Simulation summary

tetragonal Al1 Ga3 La12 (P4/mmm) was studied in HSE06, where its unit cell volume equals 493.1 Å³ and its number of formula units Z equals 1.